At the DFT (r2SCAN) level, YIn3S6 in P21/m shows a CV,m at 50 K of 65 J/(mol K), a CV,m at 100 K of 142 J/(mol K), a CV,m at 200 K of 210 J/(mol K), a CV,m at 298 K of 230 J/(mol K), a CV,m at 600 K of 244 J/(mol K) and a CV,m at 1000 K of 248 J/(mol K).

At the r2SCAN+rVV10 level, CdSnSbAs in I2₁2₁2₁, #24 shows a vib. entropy (50 K) of 32.8 J/(mol K), a vib. entropy (100 K) of 73.6 J/(mol K), a vib. entropy (200 K) of 132.0 J/(mol K), a vib. entropy (298 K) of 169.6 J/(mol K), a vib. entropy (600 K) of 238.0 J/(mol K) and a vib. entropy (1000 K) of 288.4 J/(mol K).

According to DFT (r2SCAN), SrNi2GeN in Cmcm has a hull distance of 101 meV/atom, an atomization energy per atom of 4.40 eV per atom, a density of states at the Fermi level of 0.48 per eV per atom, a bare Sommerfeld coefficient of 5.65 mJ/(mol K²) and a volumetric mass density of 6.61 g/cc.

According to r2SCAN+rVV10, KCe₂Te₄Se₂ in C2/m, #12 has a hull distance of 52 meV/atom, an atomization energy per atom of 4.16 eV per atom, a density of states at the Fermi level of 0.79 per eV per atom, a bare Sommerfeld coefficient of 16.74 mJ/(mol K²), a volumetric mass density of 5.55 g/cc and a ΔHf (incl. SOC) of -1.384 eV per atom.

According to DFT (r2SCAN), TmZn12 in I4/mmm has a hull distance of 0.0 meV/atom, a density of states at the Fermi level of 0.18 per eV per atom, a bare Sommerfeld coefficient of 5.5 mJ/(mol K²) and a volumetric mass density of 8.16 g/cc.

According to DFT (r2SCAN), CrFe₂Ir in I-4m2, #119 has a hull distance of 62 meV/atom, an atomization energy per atom of 5.07 eV per atom, a density of states at the Fermi level of 0.58 per eV per atom, a bare Sommerfeld coefficient of 5.48 mJ/(mol K²), a volumetric mass density of 11.39 g/cc and a ΔHf (incl. SOC) of -0.087 eV per atom.

According to DFT (r2SCAN), La₂Ru₃RhGe₄ in P-4m2, #115 has a hull distance of 0.0 meV/atom, an atomization energy per atom of 5.58 eV per atom, a density of states at the Fermi level of 0.41 per eV per atom, a bare Sommerfeld coefficient of 9.6 mJ/(mol K²) and a volumetric mass density of 8.61 g/cc.

At the DFT (r2SCAN) level, DyCuSb₂ in P4/nmm, #129 (remark: 4f levels left out) shows a hull distance of 0.0 meV/atom, a density of states at the Fermi level of 0.30 per eV per atom, a bare Sommerfeld coefficient of 2.80 mJ/(mol K²), a volumetric mass density of 8.60 g/cc and a ΔHf (incl. SOC) of -0.701 eV per atom.